With PBEsol, we obtain for a neutral Se-site vacancy (VSe) (site 2 of 2) in orthorhombic Zn<sub>8</sub>S<sub>4</sub>Se<sub>3</sub>Te (space group No. 25) (32-atom cell, from the pure elements) a formation energy E<sub>f</sub> of 3.38 eV.
With rVV10, we obtain for a neutral Ni-on-Y antisite (NiY) in cubic MgYNi<sub>4</sub> (space group No. 216) (24-atom cell, from the pure elements) a formation energy E<sub>f</sub> of 2.55 eV.
Calculations on a neutral Ir-on-Mg antisite (IrMg) in cubic MgFeIr<sub>2</sub> (space group No. 225) (32-atom cell, from the pure elements) with MS-PBEl (remark: doubtful: it includes the strain energy of another functional's geometry) yield a formation energy E<sub>f</sub> of 1.54 eV.
Calculations on a neutral Al-site vacancy (VAl) (5-fold site) in tetragonal Sr<sub>2</sub>Pt<sub>4</sub>GaAl<sub>3</sub> (space group No. 115) (30-atom cell, from the pure elements) with PET-MAD-S 1.6 (machine-learned potential) yield a formation energy E<sub>f</sub> of 2.12 eV.
With r²SCAN+rVV10, we obtain for a neutral B-site vacancy (VB) in monoclinic Nd<sub>2</sub>BC (space group No. 12) (B-rich) a formation energy E<sub>f</sub> of 1.70 eV.
With PBEsol, we obtain for a neutral Se-on-Te antisite (site 1 of 3) in Cd6S2SeTe3 (space group P3m1) (36-atom cell, from the pure elements) a formation energy E<sub>f</sub> of -0.48 eV.
Calculations on a neutral Cr vacancy in TiCrCo2 (space group P4/mmm) (32-atom cell, from the pure elements) with SOGGA11 (remark: doubtful: it includes the strain energy of another functional's geometry) yield a formation energy E<sub>f</sub> of 1.20 eV.
Calculations on a neutral O-site vacancy (VO) in orthorhombic Ba<sub>2</sub>CuO<sub>3</sub> (space group No. 71) (site 2d at 0.5 0 0.5, O-rich) with r²SCAN yield a formation energy E<sub>f</sub> of 2.25 eV.
With r²SCAN, we obtain for a neutral Hf-site vacancy (VHf) (site 5 of 5) in tetragonal Hf<sub>12</sub>TiAl<sub>3</sub> (space group No. 123) (32-atom cell, from the pure elements) a formation energy E<sub>f</sub> of 2.40 eV.
Calculations on a neutral Ag-site vacancy (VAg) (site 4 of 5) in trigonal Ag<sub>5</sub>In<sub>3</sub> (space group No. 156) (32-atom cell, Ag-rich) with r²SCAN+rVV10 yield a formation energy E<sub>f</sub> of 0.67 eV.
Calculations on a neutral Y-site vacancy (VY) in tetragonal Y<sub>2</sub>NiAl<sub>8</sub> (space group No. 123) (33-atom cell, from the pure elements) with HSE06 (remark: doubtful: it includes the strain energy of another functional's geometry) yield a formation energy E<sub>f</sub> of 2.73 eV.
Calculations on a neutral Mg-site vacancy (VMg) in cubic MgLa<sub>3</sub>O (space group No. 221) (40-atom cell, from the pure elements) with r²SCAN (remark: doubtful) yield a formation energy E<sub>f</sub> of 2.09 eV.
With r²SCAN, we obtain for a neutral O-site vacancy (VO) in titanite-type CaGe<sub>2</sub>O<sub>5</sub> (space group No. 15) (site 8f at 0.19 0.44 0.93, O-rich) a formation energy E<sub>f</sub> of 3.91 eV.
Calculations on a neutral Se-site vacancy (VSe) in trigonal MgHgSe<sub>2</sub> (space group No. 156) (site 1a at 0 0 0.63, Se-rich) with r²SCAN+rVV10 yield a formation energy E<sub>f</sub> of 1.74 eV.
Calculations on a neutral Zn-site vacancy (VZn) in rhombohedral Sc<sub>4</sub>Pt<sub>2</sub>AgZn (space group No. 166) (32-atom cell, from the pure elements) with r²SCAN yield a formation energy E<sub>f</sub> of 0.79 eV.
Calculations on a neutral Mg-site vacancy (VMg) in Sr-åkermanite (strontium magnesium disilicate) (space group No. 113) (Mg-rich) with r²SCAN yield a formation energy E<sub>f</sub> of 10.27 eV.
With r²SCAN, we obtain for a neutral vanadium-site vacancy (v<sub>V</sub>) in rhombohedral Hf<sub>3</sub>TiVN<sub>5</sub> (space group No. 160) (40-atom cell, from the pure elements) a formation energy E<sub>f</sub> of 1.11 eV.
Calculations on a neutral C interstitial (C<sub>i</sub>) in monoclinic La<sub>3</sub>Ag<sub>5</sub>Zn<sub>6</sub> (space group No. 12) (28-atom cell, from the pure elements) with r²SCAN yield a formation energy E<sub>f</sub> of 1.84 eV.
With optB86b-vdW, we obtain for a neutral Mg-on-In antisite (MgIn) (site 1 of 2) in monoclinic Mg<sub>3</sub>In<sub>2</sub>SnO<sub>8</sub> (space group No. 8) (28-atom cell, from the pure elements) (remark: doubtful: it includes the strain energy of another functional's geometry) a formation energy E<sub>f</sub> of -0.33 eV.
With LDA, we obtain for a neutral Se vacancy in CdZn2S2Se (space group R3m) (24-atom cell, from the pure elements) a formation energy E<sub>f</sub> of 1.71 eV.
With PBEsol, we obtain for a neutral Zn-on-Hg antisite (ZnHg) (site 1 of 2) in triclinic HgZnSe<sub>2</sub> (space group No. 1) (32-atom cell, from the pure elements) a formation energy E<sub>f</sub> of -0.87 eV.
Calculations on a neutral Na-on-Zn antisite in NaZnSeH (space group R-3m) (32-atom cell, from the pure elements) with r²SCAN yield a formation energy E<sub>f</sub> of 1.55 eV.
Calculations on a neutral Pd-site vacancy (VPd) in monoclinic Ba<sub>6</sub>RhPd (space group No. 12) (32-atom cell, from the pure elements) with PET-MAD-S 1.6 (machine-learned potential) yield a formation energy E<sub>f</sub> of 1.18 eV.
Calculations on neutral antisite germanium on the sulfur sublattice (GeS) in rhombohedral Ge4SSeTe2 (space group #160) (32-atom supercell, elemental reference states) with PET-OMat-S (machine-learned potential) yield a formation energy E<sub>f</sub> of 1.54 eV.
With HSE06, we obtain for a neutral Pb-site vacancy (VPb) in orthorhombic PbCd<sub>3</sub>SeTe<sub>3</sub> (space group No. 25) (32-atom cell, from the pure elements) a formation energy E<sub>f</sub> of 1.78 eV.
With r²SCAN, we obtain for a neutral Y interstitial in La6YS8 (space group I4/mmm) (30-atom cell, from the pure elements) a formation energy E<sub>f</sub> of -1.05 eV.
With LDA, we obtain for a neutral C interstitial (C<sub>i</sub>) in orthorhombic Ba<sub>4</sub>Ag<sub>3</sub>Cu (space group No. 25) (32-atom cell, from the pure elements) (remark: doubtful: it includes the strain energy of another functional's geometry) a formation energy E<sub>f</sub> of 1.69 eV.
With r²SCAN+D3(BJ), we obtain for a neutral Cl-site vacancy (VCl) (next to 2 Li and 1 Tl) in monoclinic LiTlCl<sub>4</sub> (space group No. 12) (36-atom cell, from the pure elements) a formation energy E<sub>f</sub> of 1.83 eV.
With PBEsol, we obtain for a neutral Zn interstitial in Sr4PdZn3 (space group Pmm2) (32-atom cell, from the pure elements) a formation energy E<sub>f</sub> of 0.82 eV.
Calculations on a neutral S-site vacancy (VS) in hexagonal molybdenum disulphide (space group No. 194) (S-rich) with HSE06+D3 yield a formation energy E<sub>f</sub> of 3.35 eV.
With r²SCAN, we obtain for a neutral Ir-site vacancy (VIr) (next to 5 Al, 4 Cu, 2 Ir and 1 Mo) in monoclinic MoIr<sub>4</sub>Cu<sub>3</sub>Al<sub>4</sub> (space group No. 5) (36-atom cell, from the pure elements) a formation energy E<sub>f</sub> of 2.48 eV.
With HSE06, we obtain for a neutral Ag-on-Al antisite (AgAl) (6-fold site) in triclinic Ca<sub>3</sub>Ag<sub>4</sub>Al<sub>7</sub> (space group No. 2) (28-atom cell, from the pure elements) (remark: doubtful: it includes the strain energy of another functional's geometry) a formation energy E<sub>f</sub> of 0.00 eV.